{"compound": "Mo1 P1 Zr1", "space_group": "P4/nmm", "method": "PBEsol, harmonic, at constant volume", "harmonic lattice specific heat at 298 K computed with the PBEsol functional [J/(mol K)]": 66.9}